tetragonal titanium vanadium carbide (Ti2VC3) in P4/mmm | r2SCAN+SOC | volume 9.7 Å^3/atom
Au2CdSnS3Se in Cm | HISS | volume 25.2 Å^3/atom